{"formula": "silver tetrathioarsenate (Ag3AsS4)", "sg": "Pmn21, no. 31", "case": "antisite S on the As sublattice", "xc": "HSE06 hybrid DFT", "(+1/0) level relative to the valence band maximum [eV]": 0.99, "donor ionization energy (+1/0) [eV]": 0.58, "acceptor ionization energy (0/−1) [eV]": 1.09, "(0/−1) level's depth below the conduction band minimum [eV]": 0.48}